Computed values

According to r²SCAN+rVV10 with HSE06 band edges, a Nb5Si3(101)/ZnPtF6(01-12) Schottky contact (remark: this method failed a lab check: a barrier's change between two metals on one substrate) has a Schottky barrier to the conduction band of 0.83 eV and a Schottky barrier to the valence band of 3.43 eV.
According to r²SCAN+rVV10 with HSE06 band edges, Rh(001)/LaPO4(010) (monazite structure) has a Schottky barrier to the conduction band of 4.06 eV.
At the r²SCAN+rVV10 with HSE06 band edges level, a Ta(110)/InN(0001)A Schottky contact, lattice match 2 (remark: this method failed a lab check: a barrier's change between two metals on one substrate) shows a Schottky barrier to the conduction band of -0.363 eV and a Schottky barrier to the valence band of 1.05 eV.
At the r²SCAN with HSE06 band edges level, the CoSi2/Si(001) metal-semiconductor junction (remark: this method failed its lab check) shows a Schottky barrier to the conduction band of 0.61 eV and a Schottky barrier to the valence band of 0.51 eV. In the lab, CoSi2 on Si shows a Schottky barrier for electrons of 0.64 eV (n-type, highest reported value) and a Schottky barrier for holes of 0.44 eV (p-type).
According to r²SCAN+rVV10 with HSE06 band edges, a NiSi(111)/InGaO3(10-10) Schottky contact (remark: this method failed a lab check: a barrier's change between two metals on one substrate) has a Schottky barrier to the conduction band of 0.14 eV and a Schottky barrier to the valence band of 3.16 eV.
According to r²SCAN+rVV10 with HSE06 band edges, P6/mmm LaZn5(0001) on F-43m SiGe(110) (remark: this method failed a lab check: a barrier's change between two metals on one substrate) has a Schottky barrier to the conduction band of 0.775 eV and a Schottky barrier to the valence band of 0.233 eV.
At the r²SCAN+rVV10 with HSE06 band edges level, a NiB(110)/WO3(001) Schottky contact (remark: this method failed a lab check: a barrier's change between two metals on one substrate) shows a Schottky barrier to the conduction band of -0.849 eV and a Schottky barrier to the valence band of 2.51 eV.
According to r²SCAN+rVV10 with HSE06 band edges, a Pt(110)/CdO(100) Schottky contact, lattice match 2 (remark: this method failed a lab check: a barrier's change between two metals on one substrate) has a Schottky barrier to the conduction band of -0.673 eV and a Schottky barrier to the valence band of 1.55 eV.